| formula | symmetry | theory | quadrupole coupling size (In) [MHz] | highest NQR line (In) [MHz] |
|---|---|---|---|---|
| In₂NbTi₅ | I4/mmm, No. 139 | r2SCAN | 171 | 28.5 |